Calculated properties

According to SOGGA, CsNa2As [Fm-3m] has an electron band mass of 0.07 m_0. At the r²SCAN+rVV10 level, Y<sub>7</sub>Bi<sub>4</sub> [C2/m] shows a total magnetic moment per atom of 0.4 μ_B/atom. At the DFT (r2SCAN) level, K<sub>6</sub>Cd<sub>2</sub>O<sub>5</sub> [Cm] shows an electron band mass of 0.52 m_0. At the DFT (r2SCAN) level, Li<sub>4</sub>TaN<sub>3</sub> [Ibca] shows a formation enthalpy of -1.1 eV per atom. According to r²SCAN+rVV10 with HSE06 band edges, a H self-interstitial (H<sub>i</sub>) in C<sub>3</sub>H<sub>3</sub>InO<sub>6</sub> [P6<sub>3</sub>] (in equilibrium with the competing phases the host would decompose into) has a formation energy E<sub>f</sub> of the defect with charge +1 for a Fermi level at the top of the valence band of -2.15 eV and a formation energy E<sub>f</sub> of the defect with charge -1 for a Fermi level at the top of the valence band of 5.60 eV. At the DFT (r2SCAN) level, Si(111) covered by Nb<sub>4</sub>N<sub>5</sub> shows an interfacial energy of 1.41 J m-2. According to DFT (r2SCAN), Ba<sub>2</sub>Pt<sub>6</sub>ZnSi [R-3m] has a calculated E<sub>g</sub>^SOC of 0.00 eV. According to r²SCAN+U, Pb<sub>2</sub>Ni(PO<sub>4</sub>)<sub>2</sub> [P2<sub>1</sub>/c] has a nickel electric field gradient (V<sub>zz</sub>) of -2.81 ×10²¹ V/m², a η of the EFG at Ni of 0.29, a magnitude of e²qQ/h at the Ni site of 11.0 MHz and a highest-frequency Ni NQR line of 5.59 MHz.